compound	space group	theory	result
Ge₃P₄	P4̄3m, no. 215	HSE06	cell volume V 142.4 Å³; number of atoms in the cell 7
La₃Cu₂	I4/mmm, no. 139	r2SCAN	cell volume 270.5 Å³; number of atoms in the cell 10
Na₂Ag₂SeTe	P4mm, no. 99	PBE	unit-cell volume 144.8 Å³; number of formula units Z 1
CdP₂	I4₁22, no. 98	PBEsol	unit cell volume 260.5 Å³; number of formula units Z 4; volume per atom 21.71 Å³
AlBAs₂	R3m, no. 160	SevenNet-l3i5 (machine-learned potential)	conventional cell volume (hexagonal axes) 226.8 Å³; number of formula units Z 3
Lu₅ScRu₄Al₂	I4/mmm, no. 139	PET-OMAD-S (machine-learned potential)	volume of the unit cell (24 atoms) 447.8 Å³
KInO₂	P6₃/mmc, no. 194	r2SCAN	cell volume V (8 atoms) 116.3 Å³
CuGaW₂O₆	R3, no. 146	rVV10+U	volume of the unit cell (hexagonal axes, Z = 3) 335.3 Å³
Rb2Y2SnSe5	P21/m	r2SCAN+rVV10	conventional cell volume (20 atoms) 654.0 Å³
CdZnSnO₄	Imma, no. 74	SevenNet-l3i5 (machine-learned potential)	conventional cell volume (28 atoms) 372.1 Å³; volume per atom 13.29 Å³
CdGeN₂	P3m1, no. 156	PBE	conventional cell volume 57.42 Å³; number of atoms in the cell 4; volume per atom 14.36 Å³
CsTaBr₂Cl₄	C2/c, no. 15	r2SCAN+rVV10	volume of the conventional unit cell 956.2 Å³; number of formula units Z 4
ZnPd2Si2	C2/m	r2SCAN+SOC	cell volume V (Z = 2) 159.9 Å³; volume per atom 15.99 Å³
In2Ti2O7	Fd-3m	r2SCAN	cell volume 983.0 Å³; number of formula units Z 8
TaNbC₂	P6̄m2, no. 187	revPBE	conventional cell volume 53.21 Å³; number of atoms in the cell 4
W₂Nb₂Si₃Ge	Pmm2, no. 25	vdW-DF	conventional cell volume 131.9 Å³; number of formula units Z 1; volume per atom 16.49 Å³